RuP (Pnma), at 4 GPa | DFT-LDA | density of states within about 0.2 eV of the Fermi level 0.551 states/eV per atom
Gd3MgAlS7 (P63) | r2SCAN meta-GGA | energy above hull 10 meV/atom | cohesive energy 5.19 eV/atom | density 4.86 g/cm³